Simulation summary

* AuGaS$_{2}$ in Fdd2: r²SCAN calculated band gap 1.98 eV
* C$_{10}$H$_{14}$O$_{4}$Pd in P$\bar{1}$: r2SCAN+rVV10+SOC calculated band gap 2.42 eV